DFT results

Ga$_2$SeS (P2/m, no. 10) | DFT (PBEsol) | cell volume V 169.6 Å³ | number of formula units Z 2
SbO2 (P42/mnm) | DFT (PBEsol) | volume of the unit cell 81.71 Å³ | number of atoms in the cell 6
trirutile-type nickel tantalate | HSEsol | cell volume V 198.9 Å³ | number of atoms in the cell 18
LuYSc$_2$O$_6$ (P4/mmm, no. 123) | DFT (PBE) | volume of the unit cell (10 atoms) 127.5 Å³ | volume per atom 12.75 Å³
KICl2 (R-3m) | PET-OMat-S (machine-learned potential) | volume of the conventional unit cell (hexagonal axes, Z = 3) 418.6 Å³
Mg$_5$Te$_4$Se (R3m, no. 160) | HSE06+D3 | unit-cell volume (hexagonal axes) 705.3 Å³ | number of formula units Z 3
Cd3SeTe2 (I-4m2) | DFT (PBE) | unit cell volume 411.6 Å³ | number of formula units Z 2
scheelite-type lead molybdate | DFT (PBEsol) | unit cell volume (Z = 4) 352.6 Å³ | volume per atom 14.69 Å³
LiAu$_4$ (Immm, no. 71) | DFT (PBEsol) | unit-cell volume 163.5 Å³ | number of formula units Z 2 | volume per atom 16.35 Å³
Mg8HgCd23Se32 (P-42m) | HSEsol | unit cell volume (Z = 1) 1760 Å³
Y$_2$InGaSe (Cm, no. 8) | r2SCAN meta-GGA | cell volume V (10 atoms) 242.3 Å³ | volume per atom 24.23 Å³
Ga3Si4S3 (P-3m1) | optB86b-vdW | volume of the conventional unit cell 429.2 Å³ | number of formula units Z 2 | volume per atom 21.46 Å³
CuAgHgGeSe$_3$Te (P1, no. 1) | r2SCAN meta-GGA | volume of the conventional unit cell 209.0 Å³ | number of formula units Z 1 | volume per atom 26.13 Å³
Zr8Cu (I4/mmm) | PET-OMat-S (machine-learned potential) | cell volume 392.9 Å³ | number of atoms in the cell 18 | volume per atom 21.83 Å³
ordered PbS$_{0.5}$Se$_{0.25}$Te$_{0.25}$ (P2/m, no. 10) | DFT (PBE) | unit cell volume 238.6 Å³ | number of atoms in the cell 8
TiZn$_5$ (P2/m, no. 10) | DFT (PBEsol) | unit cell volume (Z = 1) 85.20 Å³
U2O2Te (I4/mmm) | r2SCAN meta-GGA | unit cell volume 204.9 Å³ | number of formula units Z 2
Hf2CuAl (Fm-3m) | r2SCAN meta-GGA | unit cell volume (16 atoms) 282.5 Å³ | volume per atom 17.66 Å³
SnInAsSe (P3m1, no. 156) | r2SCAN+rVV10 | volume of the conventional unit cell 116.8 Å³ | number of formula units Z 1
Zr$_5$Ni$_2$ (C2/c, no. 15) | SevenNet-0 (machine-learned potential) | unit cell volume 557.1 Å³ | number of formula units Z 4
Ge$_2$Al$_2$S$_5$ (P$\bar{3}$m1, no. 164) | rev-vdW-DF2 | cell volume V (9 atoms) 171.1 Å³ | volume per atom 19.01 Å³
Ir$_3$RuRh$_6$Ni$_2$Al$_{12}$ (Fmm2, no. 42) | r2SCAN meta-GGA | cell volume V 1252 Å³ | number of formula units Z 4
Yb2MgMnCo4Ni (Imma) | r2SCAN meta-GGA | conventional cell volume (36 atoms) 537.5 Å³
AgRhS$_2$ (R3m, no. 160) | r2SCAN meta-GGA | conventional cell volume (hexagonal axes) 217.6 Å³ | number of atoms in the cell 12